Task: estimate the r2SCAN result for Pd$_3$RhZn$_4$ (Pmmm).
Answer: unscreened Drude plasma energy 5.63 eV, lowest bare plasma energy over all polarisations 5.29 eV, LSPR quality factor −ε′/ε″ (λ = 633 nm) 0.37, fraction of incident sunlight absorbed by an opaque specimen 38 %, T$_{lum}$ (film thickness 10 nm) 31 % and hyperbolic bandwidth 0.00 eV

Task: estimate the r2SCAN with HSE06 band edges result for S incorporated on the P sublattice in P$_3$Sr (C2/m) (crystallographic position 8j, x/a = 0.15, y/b = 0.25, z/c = 0.99).
Answer: ZPL energy for hole capture by the 0 charge state 0.55 eV and ΔE$_b$ (classical, nonradiative hole capture, q = 0) 0.00 eV

Task: estimate the HSE06 result for the (01-1) surface of C2H16N4O18P2U2 (P-1) (ending in O over OHN, from the bulk band edges).
Answer: surface electron affinity 4.06 eV

Q: What does r2SCAN+rVV10 give for Ag$_3$AuGa$_2$In$_2$Te$_8$ (P-4)?
A: The atomic volume is 31.6 A^3/atom.